{"compound": "Cs2Ge3MgSe8", "space_group": "P212121", "method": "revTPSS", "cell volume V [Å³]": 1884, "number of formula units Z": 4}
{"compound": "D022 InPd3", "method": "PBEsol", "cell volume V [Å³]": 125.2, "number of atoms in the cell": 8, "volume per atom [Å³]": 15.65}
{"compound": "BiOTe", "space_group": "I4/mmm", "method": "HSE06", "cell volume V [Å³]": 281.6, "number of atoms in the cell": 12}
{"compound": "S3Ta2Te3W", "space_group": "Cm", "method": "rev-vdW-DF2", "cell volume V [Å³]": 406.6, "number of formula units Z": 2}
{"compound": "Al3FeTi2", "space_group": "P63/mmc", "method": "r2SCAN", "cell volume V [Å³]": 180.5, "number of atoms in the cell": 12, "volume per atom [Å³]": 15.04}
{"compound": "Ba2Ge4Ir4Mg", "space_group": "Cmcm", "method": "r2SCAN+rVV10", "cell volume V [Å³]": 910.4, "number of formula units Z": 4}
{"compound": "Hg3PbSe2Te2", "space_group": "Cm", "method": "LDA", "cell volume V (16 atoms) [Å³]": 488.7}
{"compound": "spinel Al2HgSe4", "method": "r2SCAN", "cell volume V [Å³]": 1292, "number of formula units Z": 8}
{"compound": "In2Si", "space_group": "I4/mcm", "method": "rev-vdW-DF2", "cell volume V [Å³]": 284.8, "number of formula units Z": 4}
{"compound": "gamma-BBe2FO3", "method": "r2SCAN", "cell volume V (hexagonal axes, Z = 3) [Å³]": 212.7}
{"compound": "KNa2O4P", "space_group": "I-42m", "method": "PET-OMAD-S (machine-learned potential)", "cell volume V [Å³]": 224.3, "number of formula units Z": 2}
{"compound": "Co6FeMn", "space_group": "Cmmm", "method": "PBEsol", "remark": "doubtful", "cell volume V (16 atoms) [Å³]": 165.5}
{"compound": "La2YbO4I", "space_group": "P4/mmm", "method": "r2SCAN", "cell volume V [Å³]": 157.2, "number of atoms in the cell": 8}
{"compound": "Ir13Nb5Pd2", "space_group": "P4/mmm", "method": "r2SCAN", "cell volume V [Å³]": 297.8, "number of formula units Z": 1}
{"compound": "Ag2AlBS4", "space_group": "I-4", "method": "r2SCAN", "cell volume V (16 atoms) [Å³]": 298.2}
{"compound": "CGaTi3", "space_group": "Cmcm", "method": "r2SCAN+SOC", "cell volume V [Å³]": 280.9, "number of atoms in the cell": 20}
{"compound": "Cl6Cs2MoNa double perovskite", "space_group": "Fm-3m", "method": "r2SCAN+U+rVV10", "cell volume V (40 atoms) [Å³]": 1116}
{"compound": "C7H8Se", "space_group": "P21", "method": "r2SCAN+D3(BJ)", "cell volume V [Å³]": 338.7, "number of atoms in the cell": 32, "volume per atom [Å³]": 10.58}
{"compound": "TlYbSe2", "space_group": "P63/mmc", "method": "HSE06", "cell volume V (Z = 2) [Å³]": 225.2, "volume per atom [Å³]": 28.15}
{"compound": "Pb3STeSe", "space_group": "C2", "method": "r2SCAN", "cell volume V [Å³]": 364.2, "number of formula units Z": 2}
{"compound": "ordered ZnS0.5Se0.5", "space_group": "P-4m2", "method": "RPBE+D3", "cell volume V (4 atoms) [Å³]": 84.74, "volume per atom [Å³]": 21.18}
{"compound": "ilmenite-type cadmium metatitanate", "method": "PBEsol", "cell volume V (hexagonal axes) [Å³]": 353.3, "number of formula units Z": 6, "volume per atom [Å³]": 11.78}
{"compound": "CoPd2Ni9", "space_group": "P4/mmm", "method": "PBEsol", "cell volume V (12 atoms) [Å³]": 133.7, "volume per atom [Å³]": 11.14}
{"compound": "CuNbRu2", "space_group": "P4/mmm", "method": "PBEsol", "cell volume V (4 atoms) [Å³]": 55.10}